{"compound": "K2AgAuZrTe4", "space_group": "C222", "method": "BLYP", "energy of mixing from K2Ag2ZrTe4 and K2Au2ZrTe4 in the C222 structure [meV/atom]": 0.566}